First-principles data

When EuMn4Al8 (I4/mmm) is calculated with r2SCAN, the states at the Fermi level per eV per atom of its element (Eu 5d) is 0.36, the states at the Fermi level per eV per atom of its element (Eu 4f) is 0.97, the states at the Fermi level per eV per atom of its element (Mn 3d) is 0.75 and the states at the Fermi level per eV per atom of its element (Al 3p) is 0.19.
When SrAg2GaF8 (P2/m) is calculated with r2SCAN, the energy above hull is 64 meV/atom, the cohesive energy is 3.97 eV/atom and the density is 5.13 g/cm³.